Simulation summary

At the HSE level, monoclinic Cu$_2$TiO$_3$ (P2$_1$/m, no. 11) shows a formation energy of -1.81 eV per atom.

At the r²SCAN level, tetragonal CaTa$_2$O$_6$ (P4/mmm, no. 123) shows a formation energy of -3.24 eV per atom.

According to GGA-PBEsol, trigonal Ir$_2$CuAl (P3m1, no. 156) has a formation energy of -0.12 eV per atom.

According to GGA-PBE, trigonal MgI$_2$ (P$\bar{3}$m1, no. 164) has a formation energy of -1.07 eV per atom. Experiment gives it a formation enthalpy of -364 kJ/mol (298 K).

According to r2SCAN+rVV10, trigonal CrSCl (P$\bar{3}$, no. 147) has a formation energy of -1.28 eV per atom.

At the GGA-PBEsol level, orthorhombic TaMoN$_2$ (Imm2, no. 44) shows a formation energy of -0.94 eV per atom.

At the r2SCAN+rVV10 level, orthorhombic Ga$_2$SnS$_5$ (Imm2, no. 44) shows a formation energy of -0.66 eV per atom.

At the GGA-PBEsol level, hexagonal MgNiN (P$\bar{6}$m2, no. 187) shows a formation energy of -0.36 eV per atom.

At the GGA-PBEsol level, tetragonal SrCu$_2$Se$_2$ (I4/mmm, no. 139) shows a formation energy of -0.84 eV per atom.

According to r²SCAN, tetragonal K$_2$EuNbO$_4$S (P4/nmm, no. 129) has a formation energy of -2.50 eV per atom.

At the r²SCAN level, orthorhombic LiCuVO$_4$ shows a formation energy of -2.03 eV per atom.

According to GGA-PBE, monoclinic Cs$_6$InAs$_3$ (P2$_1$/m, no. 11) has a formation energy of -0.39 eV per atom.

According to GGA-PBEsol, rhombohedral MgGeN$_2$ (R$\bar{3}$m, no. 166) has a formation energy of -0.51 eV per atom.

At the PET-OMAD-S (machine-learned potential) level, Mg3SbAs (C2/m) shows a formation energy of -0.48 eV per atom.

At the r2SCAN+rVV10 level, Mg3Si4O10(OH)2 (P-1) shows a formation energy of -2.84 eV per atom. Measurements on it find a formation enthalpy of -5897.9 kJ/mol (talc, 298 K, synthetic sample, drop solution calorimetry).

At the r2SCAN+U+rVV10 level, MnFeCl6 (P1) shows a formation energy of -1.15 eV per atom.